DFT results

Ba2MgPt (space group No. 156) by r²SCAN+rVV10 → cell volume V (4 atoms) 162.4 Å³, volume per atom 40.60 Å³
HfMoN2 (space group Pmm2) by r²SCAN+rVV10 → cell volume V (Z = 1) 43.19 Å³
BaPdPtIn2 (space group P4/nmm) by r2SCAN → cell volume V 245.7 Å³, number of atoms in the cell 10
As4SeS2 (space group No. 166) by rVV10 → cell volume V (hexagonal axes) 473.2 Å³, number of atoms in the cell 21
Na3Ba2CaSb2Bi (space group Amm2) by HSE06 → cell volume V (18 atoms) 605.0 Å³
Ta2Cd (space group No. 139) by HSE06 → cell volume V (6 atoms) 113.8 Å³
Ta2W3Ge (space group No. 166) by r2SCAN → cell volume V (hexagonal axes, 18 atoms) 301.3 Å³
Ge5S2Se2Te (space group No. 160) by HSE06 → cell volume V (hexagonal axes) 694.1 Å³, number of formula units Z 3, volume per atom 23.14 Å³
SiGe7 (space group No. 146) by PET-OMat-S (machine-learned potential) → cell volume V (hexagonal axes, 24 atoms) 511.7 Å³, volume per atom 21.32 Å³
PdSe2Br6 (space group No. 2) by r²SCAN+rVV10 → cell volume V 271.3 Å³, number of formula units Z 1, volume per atom 30.14 Å³
Nb6AlSn (space group Pm-3) by OFR2 → cell volume V (Z = 1) 141.6 Å³
LaAgIn (space group No. 44) by r2SCAN → cell volume V 317.4 Å³, number of formula units Z 4
FeIr2Rh2 (space group Cm) by HISS (remark: not the ground state) → cell volume V (10 atoms) 135.6 Å³
SnBiO2I (space group No. 107) by rev-vdW-DF2 → cell volume V 220.1 Å³, number of atoms in the cell 10, volume per atom 22.01 Å³
Zn2SeTe (space group No. 156) by Stillinger-Weber (force field) → cell volume V 102.5 Å³, number of atoms in the cell 4
InBr2I (space group No. 194) by PBEsol → cell volume V 363.7 Å³, number of atoms in the cell 8, volume per atom 45.47 Å³